r2SCAN run on RhIr5 (P4/mmm) finished: Rh 4d partial density of states at the Fermi level per eV per Rh atom = 0.97, Ir 5d partial density of states at the Fermi level per eV per Ir atom = 0.84
r2SCAN run on LaZn4 (I4/mmm) finished: La 5d partial density of states at the Fermi level per eV per La atom = 1.77, La 4f partial density of states at the Fermi level per eV per La atom = 0.11, Zn 3d partial density of states at the Fermi level per eV per Zn atom = 0.012
r2SCAN run on CrFe2GaN (C2/m) finished: Cr 3d partial density of states at the Fermi level per eV per Cr atom = 0.56, Fe 3d partial density of states at the Fermi level per eV per Fe atom = 0.56, Ga 4s partial density of states at the Fermi level per eV per Ga atom = 0.023, Ga 4p partial density of states at the Fermi level per eV per Ga atom = 0.17, N 2p partial density of states at the Fermi level per eV per N atom = 0.079
r2SCAN+rVV10 run on Pd2SbTe2 (P63/mmc) finished: Pd 4d partial density of states at the Fermi level per eV per Pd atom = 0.26, Sb 5s partial density of states at the Fermi level per eV per Sb atom = 0.056, Sb 5p partial density of states at the Fermi level per eV per Sb atom = 0.29, Te 5s partial density of states at the Fermi level per eV per Te atom = 0.026, Te 5p partial density of states at the Fermi level per eV per Te atom = 0.55
r2SCAN run on ScPt2Cu (I4/mmm) finished: Sc 3d partial density of states at the Fermi level per eV per Sc atom = 0.38, Pt 5d partial density of states at the Fermi level per eV per Pt atom = 0.17, Cu 3d partial density of states at the Fermi level per eV per Cu atom = 0.067
r2SCAN run on MgMnAu4Al2 (R-3m) finished: Mn 3d partial density of states at the Fermi level per eV per Mn atom = 0.33, Au 5d partial density of states at the Fermi level per eV per Au atom = 0.062, Al 3p partial density of states at the Fermi level per eV per Al atom = 0.33
r2SCAN run on LaYCu2 (Amm2) finished: La 5d partial density of states at the Fermi level per eV per La atom = 1.18, La 4f partial density of states at the Fermi level per eV per La atom = 0.12, Y 4d partial density of states at the Fermi level per eV per Y atom = 1.04, Cu 3d partial density of states at the Fermi level per eV per Cu atom = 0.077
r2SCAN run on ScPd2AuZn2 (P-3m1) finished: Sc 3d partial density of states at the Fermi level per eV per Sc atom = 0.84, Pd 4d partial density of states at the Fermi level per eV per Pd atom = 0.22, Au 5d partial density of states at the Fermi level per eV per Au atom = 0.097, Zn 3d partial density of states at the Fermi level per eV per Zn atom = 0.008
r2SCAN run on Fe2Ir (C2/m) finished: Fe 3d partial density of states at the Fermi level per eV per Fe atom = 0.41, Ir 5d partial density of states at the Fermi level per eV per Ir atom = 0.50
r2SCAN run on Ba2Au4AlGe3 (P-4m2) finished: Ba 5d partial density of states at the Fermi level per eV per Ba atom = 0.47, Au 5d partial density of states at the Fermi level per eV per Au atom = 0.12, Al 3p partial density of states at the Fermi level per eV per Al atom = 0.50, Ge 4s partial density of states at the Fermi level per eV per Ge atom = 0.048, Ge 4p partial density of states at the Fermi level per eV per Ge atom = 0.52
r2SCAN run on Zr4NiGa (I422) finished: Zr 4d partial density of states at the Fermi level per eV per Zr atom = 1.25, Ni 3d partial density of states at the Fermi level per eV per Ni atom = 0.60, Ga 4s partial density of states at the Fermi level per eV per Ga atom = 0.026, Ga 4p partial density of states at the Fermi level per eV per Ga atom = 0.36
r2SCAN+rVV10 run on NbW2Se4S2 (R3m) finished: Nb 4d partial density of states at the Fermi level per eV per Nb atom = 1.63, W 5d partial density of states at the Fermi level per eV per W atom = 0.15, Se 4p partial density of states at the Fermi level per eV per Se atom = 0.031, S 3p partial density of states at the Fermi level per eV per S atom = 0.20
r2SCAN+rVV10 run on SrY3Se4 (Cmmm) finished: Sr 4d partial density of states at the Fermi level per eV per Sr atom = 0.31, Y 4d partial density of states at the Fermi level per eV per Y atom = 0.88, Se 4p partial density of states at the Fermi level per eV per Se atom = 0.068
r2SCAN run on WNi4Ru (F-43m) finished: W 5d partial density of states at the Fermi level per eV per W atom = 0.50, Ni 3d partial density of states at the Fermi level per eV per Ni atom = 0.38, Ru 4d partial density of states at the Fermi level per eV per Ru atom = 0.56
r2SCAN run on TmRh2Ge2 (I4/mmm) finished: Tm 5d partial density of states at the Fermi level per eV per Tm atom = 0.66, Rh 4d partial density of states at the Fermi level per eV per Rh atom = 0.49, Ge 4s partial density of states at the Fermi level per eV per Ge atom = 0.023, Ge 4p partial density of states at the Fermi level per eV per Ge atom = 0.25
r2SCAN run on La5PtAg2 (Pbam) finished: La 5d partial density of states at the Fermi level per eV per La atom = 1.28, La 4f partial density of states at the Fermi level per eV per La atom = 0.14, Pt 5d partial density of states at the Fermi level per eV per Pt atom = 0.18, Ag 4d partial density of states at the Fermi level per eV per Ag atom = 0.067
r2SCAN run on Ba4SrAg2 (P21/m) finished: Ba 5d partial density of states at the Fermi level per eV per Ba atom = 1.02, Sr 4d partial density of states at the Fermi level per eV per Sr atom = 0.68, Ag 4d partial density of states at the Fermi level per eV per Ag atom = 0.026
r2SCAN+rVV10 run on Cu2Se (C2/m) finished: Cu 3d partial density of states at the Fermi level per eV per Cu atom = 0.056, Se 4p partial density of states at the Fermi level per eV per Se atom = 0.21
r2SCAN run on ScNi4Si (Cmmm) finished: Sc 3d partial density of states at the Fermi level per eV per Sc atom = 0.51, Ni 3d partial density of states at the Fermi level per eV per Ni atom = 0.55, Si 3p partial density of states at the Fermi level per eV per Si atom = 0.39
r2SCAN run on CuNb2Te4 (Pm) finished: Cu 3d partial density of states at the Fermi level per eV per Cu atom = 0.16, Nb 4d partial density of states at the Fermi level per eV per Nb atom = 0.93, Te 5s partial density of states at the Fermi level per eV per Te atom = 0.011, Te 5p partial density of states at the Fermi level per eV per Te atom = 0.24
r2SCAN run on La3IrIn (P21/m) finished: La 5d partial density of states at the Fermi level per eV per La atom = 0.88, La 4f partial density of states at the Fermi level per eV per La atom = 0.083, Ir 5d partial density of states at the Fermi level per eV per Ir atom = 0.19, In 5s partial density of states at the Fermi level per eV per In atom = 0.022, In 5p partial density of states at the Fermi level per eV per In atom = 0.43
r2SCAN run on Th3P4-type U3As4 finished: U 6d partial density of states at the Fermi level per eV per U atom = 0.11, U 5f partial density of states at the Fermi level per eV per U atom = 0.83, As 4s partial density of states at the Fermi level per eV per As atom = 0.004, As 4p partial density of states at the Fermi level per eV per As atom = 0.072
r2SCAN run on Zr2FePdCu2In2 (P-4m2) finished: Zr 4d partial density of states at the Fermi level per eV per Zr atom = 0.94, Fe 3d partial density of states at the Fermi level per eV per Fe atom = 0.58, Pd 4d partial density of states at the Fermi level per eV per Pd atom = 0.14, Cu 3d partial density of states at the Fermi level per eV per Cu atom = 0.18, In 5s partial density of states at the Fermi level per eV per In atom = 0.010, In 5p partial density of states at the Fermi level per eV per In atom = 0.29
r2SCAN run on Li4Rh2TlIn (P-4m2) finished: Rh 4d partial density of states at the Fermi level per eV per Rh atom = 0.52, Tl 6s partial density of states at the Fermi level per eV per Tl atom = 0.053, Tl 6p partial density of states at the Fermi level per eV per Tl atom = 0.55, In 5s partial density of states at the Fermi level per eV per In atom = 0.052, In 5p partial density of states at the Fermi level per eV per In atom = 0.56